[r²SCAN] LaGa2Al (Amm2): elastic constant (C11) = 152 GPa, elastic constant (C12) = 39.5 GPa, elastic constant (C13) = 38.7 GPa, elastic constant (C22) = 104 GPa, elastic constant (C23) = 48.2 GPa, elastic constant (C33) = 111 GPa
[r²SCAN] NaYbP2S6 (P-1): elastic constant (C44) = 21.0 GPa, elastic constant (C55) = 13.0 GPa, elastic constant (C66) = 12.6 GPa, elastic constant (C14) = -4.3 GPa, elastic constant (C15) = 3.8 GPa, elastic constant (C16) = -0.5 GPa
[r2SCAN+rVV10] SbAs2Se6 (C2/c): elastic constant (C46) = 8.3 GPa
[r²SCAN] Fe5CoGe6 (P2/m): elastic constant (C46) = 0.3 GPa
[r²SCAN] K3Y(BO3)2 (Pnnm): elastic constant (C44) = 60.3 GPa, elastic constant (C55) = 3.5 GPa, elastic constant (C66) = 3.9 GPa
[r²SCAN] La2VRh3As4 (P-4m2): elastic constant (C11) = 200 GPa, elastic constant (C12) = 83.4 GPa, elastic constant (C13) = 99.9 GPa, elastic constant (C33) = 187 GPa, elastic constant (C44) = 59.4 GPa, elastic constant (C66) = 43.0 GPa
[r²SCAN] Mg3Zr2Cu4 (P-3m1): elastic constant (C11) = 172 GPa, elastic constant (C12) = 60.1 GPa, elastic constant (C13) = 52.8 GPa, elastic constant (C33) = 174 GPa, elastic constant (C44) = 40.6 GPa, elastic constant (C14) = -15.6 GPa
[r²SCAN] Mn2Co4GaAl (P4/mmm): elastic constant (C11) = 375 GPa, elastic constant (C12) = 51.4 GPa, elastic constant (C13) = 154 GPa, elastic constant (C33) = 274 GPa, elastic constant (C44) = 162 GPa, elastic constant (C66) = 60.2 GPa
[r2SCAN+U] Fe2F5·2H2O (C2/c): elastic constant (C11) = 107 GPa, elastic constant (C12) = 36.8 GPa, elastic constant (C13) = 56.6 GPa, elastic constant (C22) = 69.6 GPa, elastic constant (C23) = 35.6 GPa, elastic constant (C33) = 123 GPa
[r2SCAN+rVV10] C6H5BKN3 (P-1): elastic constant (C45) = 0.4 GPa, elastic constant (C46) = 0.1 GPa, elastic constant (C56) = 0.0 GPa
[r²SCAN] Li2BaSiO4 (lithium barium orthosilicate) (P63cm): elastic constant (C11) = 139 GPa, elastic constant (C12) = 58.7 GPa, elastic constant (C13) = 57.3 GPa, elastic constant (C33) = 116 GPa, elastic constant (C44) = 48.2 GPa
[r2SCAN+rVV10] RbBi3S5 (Pnma): elastic constant (C44) = 10.1 GPa, elastic constant (C55) = 19.9 GPa, elastic constant (C66) = 13.3 GPa
[r2SCAN+rVV10] C12H14N4O4Zn (C2/c): elastic constant (C46) = -0.4 GPa
[r2SCAN+rVV10] Bi3In3S8 (R-3m): elastic constant (C11) = 78.2 GPa, elastic constant (C12) = 60.7 GPa, elastic constant (C13) = 52.6 GPa, elastic constant (C33) = 65.3 GPa, elastic constant (C44) = 12.0 GPa, elastic constant (C14) = 0.9 GPa
[r2SCAN+rVV10] ZrTeSe4 (P2/m): elastic constant (C46) = -5.4 GPa
[r²SCAN] K4Mo2O6S2·3H2O (C2/c): elastic constant (C44) = 12.0 GPa, elastic constant (C55) = 8.4 GPa, elastic constant (C66) = 7.0 GPa, elastic constant (C15) = 3.2 GPa, elastic constant (C25) = -0.2 GPa, elastic constant (C35) = -0.5 GPa